Calculations on Ge9Si (Cm, monoclinic) with GFN1-xTB (tight binding) yield a volume of the conventional unit cell of 483.0 Å³, a number of formula units Z of 2 and a volume per atom of 24.15 Å³.

Calculations on CuAg6Au5 (Immm, orthorhombic) with PET-OMat-S (machine-learned potential) yield a conventional cell volume of 416.7 Å³ and a number of formula units Z of 2.

With SG4, we obtain for AlTiN2 (I41/amd, tetragonal) a cell volume of 141.7 Å³, a number of atoms in the cell of 16 and a volume per atom of 8.858 Å³.

With r²SCAN+rVV10, we obtain for Pt3La2Ge (Pmm2, orthorhombic) a conventional cell volume (Z = 1) of 133.9 Å³.

With r²SCAN+rVV10, we obtain for Sn4TcLi (I4/mcm, tetragonal) a unit-cell volume of 501.8 Å³ and a number of atoms in the cell of 24.

With r²SCAN, we obtain for Nb2CaO6 (C2/m, monoclinic) a volume of the conventional unit cell (18 atoms) of 248.0 Å³.

With r²SCAN, we obtain for MgGeTeO6 (P-31c, trigonal) a unit cell volume (18 atoms) of 193.9 Å³.

Calculations on Zr3Y4O12 (R-3, rhombohedral) with GGA-PBEsol yield a unit cell volume (hexagonal axes, Z = 3) of 723.2 Å³ and a volume per atom of 12.69 Å³.

Calculations on HfTiPd2Cu2Al2 (P-4m2) with r²SCAN yield a volume of the conventional unit cell of 119.0 Å³ and a number of formula units Z of 1.

With r²SCAN, we obtain for Fe7InN2 (Fm-3m) a unit cell volume of 455.9 Å³, a number of formula units Z of 4 and a volume per atom of 11.40 Å³.

With r²SCAN, we obtain for Sr2Ag3In4Ge (P-4m2) a unit cell volume of 253.0 Å³, a number of atoms in the cell of 10 and a volume per atom of 25.30 Å³.

With r²SCAN, we obtain for BiAcOS2 (P4/nmm, tetragonal) a cell volume V (10 atoms) of 242.0 Å³ and a volume per atom of 24.20 Å³.

With GGA-PBE, we obtain for Sc3LuO6 (R3, rhombohedral) a unit cell volume (hexagonal axes) of 365.9 Å³ and a number of atoms in the cell of 30.

Calculations on KIn2GaBr4 (P2/m) with r²SCAN+rVV10 yield a unit cell volume of 270.6 Å³ and a number of atoms in the cell of 8.

With GFN1-xTB (tight binding), we obtain for Al2In3BAs6 (P3m1, trigonal) a unit cell volume of 274.1 Å³ and a number of atoms in the cell of 12.

With r²SCAN, we obtain for IrVHf (Imma, orthorhombic) a volume of the conventional unit cell (12 atoms) of 193.4 Å³ and a volume per atom of 16.12 Å³.